Calculated properties

| compound | symmetry | functional | result |
|---|---|---|---|
| orthorhombic CdAlSbTe | Pca2_1 | HSE06 hybrid DFT | volume of the unit cell (Z = 4) 512.2 Å³ |
| tetragonal zirconium(IV) silicate (ZrSiO4) | I-4m2 | GGA-PBE | unit cell volume (Z = 2) 140.3 Å³ |
| MgLu2Al7 | P-4m2 | GGA-PBEsol | conventional cell volume (Z = 1) 196.0 Å³ |
| monoclinic Zr3Sc5Pb8 | Cm | GGA-PBEsol | unit cell volume 775.5 Å³; number of atoms in the cell 32 |
| orthorhombic WO(PO4) | Pnma | r2SCAN meta-GGA | volume of the conventional unit cell 395.1 Å³; number of formula units Z 4 |
| KCdSb | P4/nmm | PET-OMAD-S (machine-learned potential) | cell volume 185.9 Å³; number of atoms in the cell 6; volume per atom 30.99 Å³ |
| Mn2Ir | P4/mmm | r2SCAN meta-GGA | volume of the unit cell (12 atoms) 166.9 Å³ |
| tetragonal RbNaZnSe2 | I-4m2 | GGA-PBEsol | unit cell volume (Z = 2) 262.2 Å³; volume per atom 26.22 Å³ |
| half-Heusler ScNiSb | F-43m | r2SCAN meta-GGA | volume of the unit cell (12 atoms) 225.3 Å³ |
| cubic BaMgHfTiO6 | F-43m | r2SCAN meta-GGA | unit cell volume 516.5 Å³; number of formula units Z 4 |
| tetragonal LiRuRhSb | P4/nmm | r2SCAN meta-GGA | unit cell volume 115.0 Å³; number of atoms in the cell 8 |
| TiRhIn | P4/mmm | r2SCAN meta-GGA | unit cell volume 101.7 Å³; number of atoms in the cell 6 |
| tetragonal MgZr2Ti | P4/mmm | EAM (force field) | cell volume 84.60 Å³; number of atoms in the cell 4 |
| SiSSe | P3m1 | r2SCAN+D3(BJ)-ATM | unit-cell volume 60.01 Å³; number of atoms in the cell 3 |
| tetragonal LiCd2GaSe4 | I-42m | PBEsol+U | volume of the conventional unit cell 410.1 Å³; number of formula units Z 2 |
| B2 cobalt monoaluminide | Pm-3m | HSE03 | cell volume (2 atoms) 22.23 Å³ |
| monoclinic Na2CdSnS4 | C2 | r2SCANh | volume of the conventional unit cell 425.6 Å³; number of atoms in the cell 16 |
| orthorhombic MgAl2GeN4 | Pmn2_1 | r2SCAN meta-GGA | conventional cell volume 176.6 Å³; number of formula units Z 2 |
| rock-salt lutetium monosulfide | - | PBE+D3(BJ) | cell volume 149.0 Å³; number of formula units Z 4 |
| rhombohedral zinc carbodiimide (ZnCN2) | R-3m | TM | unit cell volume (hexagonal axes) 126.9 Å³; number of formula units Z 3 |
| monoclinic Ti15CrSi16 | Cm | r2SCAN meta-GGA | unit cell volume 938.2 Å³; number of atoms in the cell 64; volume per atom 14.66 Å³ |
| rhombohedral NaScIn2I6 | R3 | r2SCAN+rVV10 | conventional cell volume (hexagonal axes) 1171 Å³; number of formula units Z 3 |
| trigonal IrRu4Ag | P3m1 | MACE-MPA-0 (machine-learned potential) | cell volume V 86.81 Å³; number of formula units Z 1 |
| Hf2GeC | P4/mmm | PET-OMAD-S (machine-learned potential) | volume of the unit cell 63.39 Å³; number of atoms in the cell 4 |
| orthorhombic Ir5Al | Cmmm | r2SCAN meta-GGA | unit cell volume 169.4 Å³; number of formula units Z 2 |
| Hf2Ti3RhSb3 | P63/mcm | GGA-PBEsol | volume of the conventional unit cell 333.4 Å³; number of formula units Z 2 |
| SbTe | I4/mmm | DFT-LDA | unit cell volume (Z = 4) 244.5 Å³; volume per atom 30.56 Å³ |
| orthorhombic Nb2GaSi3 | Amm2 | r2SCAN meta-GGA | conventional cell volume (12 atoms) 181.9 Å³ |
| hexagonal Ca2TaCrC2N2 | P6_3/mmc | r2SCAN meta-GGA | unit-cell volume 190.1 Å³; number of formula units Z 2 |
| tetragonal Sr2TiRuO6 | P4/mmm | SevenNet-0 (machine-learned potential) | cell volume V (10 atoms) 123.9 Å³ |
| tetragonal CuIn3Sb2Te2 | P-4m2 | HSEsol | unit cell volume (Z = 1) 253.5 Å³ |
| AgVF6 | C2/m | r2SCANh | volume of the unit cell 231.5 Å³; number of atoms in the cell 16; volume per atom 14.47 Å³ |